compound & symmetry & case & method & remark & result \\
\hline
Ta$_6$MnGa$_2$ & P-62m & - & DFT-r2SCAN & - & modulus of rigidity (G) 89.3 GPa; tensile modulus 234 GPa; Poisson's ratio 0.31; ρ 14.3 g cm⁻³; hydrostatic bulk modulus 208 GPa; universal elastic anisotropy (A$_U$) 0.84 \\
CH$_3$F & P2$_1$/c & P = 2 GPa & TASK & doubtful: the cells may differ in a second way, such as a distortion that only some of them made, so their differences needn't come from the stated change & electron effective mass m* 1.23 m0 \\
non-crystalline Se$_{0.78}$Sb$_{0.17}$Sn$_{0.05}$ & - & - & r2SCAN+rVV10 & a learned potential made the glass & mass density 4.79 g cm⁻³ \\
MgGeP$_2$ & I-42d & phosphorus-on-germanium antisite defect & r2SCAN with HSE06 band edges & - & 300 K emission peak width (FWHM) for capture of a VBM hole by the 0 charge state 0.35 eV \\